Simulation summary

Formula & Symmetry & System & Functional & Result \\
\hline
Ba3Ni7Al2 & No. 166 & - & r2SCAN & electric field gradient Vzz at Al -1.19 ×10²¹ V/m²; electric field gradient asymmetry η at the aluminum nucleus 0.00; Al quadrupolar coupling constant CQ (absolute value) 4.22 MHz; highest Al NQR frequency 1.27 MHz \\
CuScZrS4 & No. 74 & temperature: 600 K & r2SCAN & lattice thermal conductivity κL in the a direction 2.7 W/m-K; κL along b 2.5 W/m-K; κ_lat (c axis) 2.4 W/m-K \\
Ca6As2ON & No. 123 & - & r2SCAN & shear modulus G 45.2 GPa; elastic modulus 109 GPa; Poisson's ratio (μ) 0.21; crystallographic density Dx 3.35 g/cc; bulk modulus B 62.7 GPa; universal elastic anisotropy (AU) 0.00 \\
Mo3N2 & No. 166 & - & r2SCAN & incompressibility 340 GPa \\
Nb10CrRe & No. 139 & - & MACE-MPA-0 (machine-learned potential) & frequency of the lowest Γ-point optical mode (negative values denote imaginary frequencies) 68.50 cm^-1 \\
Na8HfO6 & No. 148 & - & r2SCAN & E_form -1.90 eV atom⁻¹ \\
BaSrZnP2 & No. 36 & - & HSE06+SOC & S (undoped, 600 K) -329 μV K⁻¹; S (undoped, 900 K) -237 μV K⁻¹ \\
Ag2Au8Ge & No. 123 & - & r2SCAN & CIELAB lightness L* 87; a* value 5; CIELAB yellow-blue coordinate b* 16; chroma C* 17 \\